Formula & Space group & Method & Result \\
\hline
As₄OsSi₄ & P1 & PET-OMAD-S (machine-learned potential) & unit-cell volume (Z = 1) 168.2 Å³ \\
Sr₂FeO₃ (strontium iron oxide) & Immm & r2SCAN & unit-cell volume (12 atoms) 179.0 Å³; volume per atom 14.92 Å³ \\
Cd-In compound Cd₅In₃ & P3m1 & PBEsol & unit-cell volume (8 atoms) 180.8 Å³; volume per atom 22.60 Å³ \\
Y-Mg-Ir compound YMg₂Ir & Cmcm & r2SCAN & unit-cell volume 342.4 Å³; number of atoms in the cell 16 \\